Calculations on FeGeRuTa [F-43m, cubic] with r2SCAN with spin–orbit coupling yield a Fe orbital moment for magnetization along the c axis of 0.050 μ_B and a local orbital moment on Fe for spin quantisation along the a axis of 0.047 μ_B.
Calculations on B4CrTh [Pbam, orthorhombic] with r2SCAN with spin–orbit coupling yield a local orbital moment on Cr for spin quantisation along the a axis of -0.030 μ_B and a Cr orbital moment for magnetization along the b axis of -0.030 μ_B.
Calculations on CoFe3 [P4/mmm, tetragonal] with r2SCAN with spin–orbit coupling yield a Co orbital moment for magnetization along the c axis of 0.065 μ_B and a local orbital moment on Co for spin quantisation along the a axis of 0.063 μ_B.
With r2SCAN with spin–orbit coupling, we obtain for AgCr4SnSe8 [F-43m] a local orbital moment on Ag for spin quantisation along the a axis of 0.004 μ_B and a local orbital moment on Cr for spin quantisation along the a axis of -0.006 μ_B.
Calculations on CCoNi2Sc [P4/mmm, tetragonal] with r2SCAN with spin–orbit coupling yield a Co orbital moment for magnetization along the c axis of 0.043 μ_B, a Ni orbital moment for magnetization along the c axis of 0.008 μ_B, a C orbital moment for magnetization along the c axis of -0.001 μ_B and a local orbital moment on Sc for spin quantisation along the a axis of -0.003 μ_B.
With r2SCAN with spin–orbit coupling, we obtain for C2Cr2Sc [Fddd, orthorhombic] a Cr orbital moment for magnetization along the b axis of -0.007 μ_B and a Cr orbital moment for magnetization along the c axis of -0.007 μ_B.
Calculations on CrGeNb [Pnma, orthorhombic] with r2SCAN with spin–orbit coupling yield a Nb orbital moment for magnetization along the c axis of -0.007 μ_B and a local orbital moment on Nb for spin quantisation along the a axis of -0.004 μ_B.
Calculations on Ti2TaMo [F-43m] with r2SCAN with spin–orbit coupling yield a local orbital moment on Ta for spin quantisation along the a axis of 0.006 μ_B and a local orbital moment on Mo for spin quantisation along the a axis of -0.011 μ_B.
With r2SCAN with spin–orbit coupling, we obtain for Au6MnPt [C2/m, monoclinic] a Pt orbital moment for magnetization along the b axis of 0.003 μ_B.
With r2SCAN with spin–orbit coupling, we obtain for B2Fe3Hf [P6/mmm, hexagonal] a Fe orbital moment for magnetization along the c axis of 0.050 μ_B, a B orbital moment for magnetization along the c axis of 0.001 μ_B and a local orbital moment on Fe for spin quantisation along the a axis of 0.052 μ_B.
Calculations on L10 FeNi with r2SCAN with spin–orbit coupling yield a Ni orbital moment for magnetization along the c axis of 0.039 μ_B and a m_orb(Ni) for M ∥ [110] of 0.040 μ_B.
With r2SCAN with spin–orbit coupling, we obtain for Co2MnV [P4/mmm, tetragonal] a V orbital moment for magnetization along the c axis of -0.024 μ_B, a Co orbital moment for magnetization along the c axis of 0.067 μ_B, a local orbital moment on V for spin quantisation along the a axis of -0.025 μ_B and a local orbital moment on Co for spin quantisation along the a axis of 0.060 μ_B.
With r2SCAN with spin–orbit coupling, we obtain for FeNi3Pt [P-1, triclinic] an iron orbital moment m_orb for the [1 0.14 −0.30] spin direction of 0.053 μ_B, a platinum orbital moment m_orb for the [1 0.14 −0.30] spin direction of 0.086 μ_B, an iron orbital moment m_orb for the [−0.13 1 0.23] spin direction of 0.049 μ_B and a platinum orbital moment m_orb for the [−0.13 1 0.23] spin direction of 0.089 μ_B.
Calculations on CoFeIr2Mg2Ta2 [P-4m2, tetragonal] with r2SCAN with spin–orbit coupling yield a Ta orbital moment for magnetization along the c axis of -0.012 μ_B, a Co orbital moment for magnetization along the c axis of 0.053 μ_B and a local orbital moment on Co for spin quantisation along the a axis of 0.050 μ_B.
With r2SCAN with spin–orbit coupling, we obtain for As2TiV [P-3m1, trigonal] a local orbital moment on V for spin quantisation along the a axis of -0.027 μ_B.
Calculations on MnV4Se8 [F-43m] with r2SCAN with spin–orbit coupling yield a local orbital moment on Mn for spin quantisation along the a axis of 0.011 μ_B and a local orbital moment on V for spin quantisation along the a axis of -0.014 μ_B.
Calculations on CoScZn2 [Cmcm, orthorhombic] with r2SCAN with spin–orbit coupling yield a local orbital moment on Sc for spin quantisation along the a axis of 0.001 μ_B and a local orbital moment on Co for spin quantisation along the a axis of 0.051 μ_B.
With r2SCAN with spin–orbit coupling, we obtain for AlTiV2 [P4/mmm, tetragonal] a V orbital moment for magnetization along the c axis of -0.018 μ_B and a local orbital moment on V for spin quantisation along the a axis of -0.018 μ_B.
With r2SCAN with spin–orbit coupling, we obtain for IrNi4V [C2/m, monoclinic] a vanadium orbital moment m_orb for the [1 0 −0.08] spin direction of -0.003 μ_B and a V orbital moment for magnetization along the b axis of -0.009 μ_B.
Calculations on CaMnGe2O7 [C2] with r2SCAN with spin–orbit coupling yield a manganese orbital moment m_orb for the [1 0 −0.20] spin direction of -0.022 μ_B.
Calculations on Fe9Sc2Y [R-3m, rhombohedral] with r2SCAN with spin–orbit coupling yield a Sc orbital moment for magnetization along the c axis of -0.003 μ_B and a local orbital moment on Sc for spin quantisation along the a axis of -0.002 μ_B.
Calculations on CoPd6Au [P4/mmm] with r2SCAN with spin–orbit coupling yield a Co orbital moment for magnetization along the c axis of 0.093 μ_B and a local orbital moment on Co for spin quantisation along the a axis of 0.083 μ_B.
With r2SCAN with spin–orbit coupling, we obtain for CrNi2Pt [I-4m2, tetragonal] a local orbital moment on Cr for spin quantisation along the a axis of 0.040 μ_B.
Calculations on SrMnF5 [C2/c] with r2SCAN with spin–orbit coupling yield a manganese orbital moment m_orb for the [−0.12 0 1] spin direction of -0.021 μ_B and a manganese orbital moment m_orb for the [1 0 0.23] spin direction of -0.009 μ_B.
Calculations on IrMn3Nb2 [C2/m, monoclinic] with r2SCAN with spin–orbit coupling yield a m_orb(Nb) for M ∥ [110] of -0.003 μ_B and a niobium orbital moment m_orb for the [−0.49 1 −0.48] spin direction of 0.000 μ_B.
Calculations on Co2RhV [P4/mmm, tetragonal] with r2SCAN with spin–orbit coupling yield a V orbital moment for magnetization along the c axis of -0.016 μ_B, a Co orbital moment for magnetization along the c axis of 0.069 μ_B, a Rh orbital moment for magnetization along the c axis of 0.016 μ_B, a local orbital moment on V for spin quantisation along the a axis of -0.017 μ_B and a local orbital moment on Co for spin quantisation along the a axis of 0.061 μ_B.
With r2SCAN with spin–orbit coupling, we obtain for CuPdF4 [P21/c] a local orbital moment on Cu for spin quantisation along the a axis of 0.029 μ_B, a local orbital moment on Pd for spin quantisation along the a axis of 0.014 μ_B, a Cu orbital moment for magnetization along the b axis of 0.044 μ_B and a Pd orbital moment for magnetization along the b axis of 0.001 μ_B.
Calculations on La2Mn3P4Rh [P-4m2, tetragonal] with r2SCAN with spin–orbit coupling yield a local orbital moment on Rh for spin quantisation along the a axis of -0.007 μ_B.
Calculations on VFeCo2 [P4/mmm] with r2SCAN with spin–orbit coupling yield a V orbital moment for magnetization along the c axis of -0.021 μ_B, a Co orbital moment for magnetization along the c axis of 0.055 μ_B, a local orbital moment on V for spin quantisation along the a axis of -0.019 μ_B and a local orbital moment on Co for spin quantisation along the a axis of 0.050 μ_B.
Calculations on F6RbRu [R-3m, rhombohedral] with r2SCAN with spin–orbit coupling yield a F orbital moment for magnetization along the c axis of 0.004 μ_B and a local orbital moment on F for spin quantisation along the a axis of 0.004 μ_B.
With r2SCAN with spin–orbit coupling, we obtain for FePt4Au [P4/mmm] an Au orbital moment for magnetization along the c axis of 0.001 μ_B and a local orbital moment on Au for spin quantisation along the a axis of 0.006 μ_B.
Calculations on Cr14VW [Cmmm, orthorhombic] with r2SCAN with spin–orbit coupling yield a V orbital moment for magnetization along the c axis of -0.027 μ_B and a local orbital moment on V for spin quantisation along the a axis of -0.022 μ_B.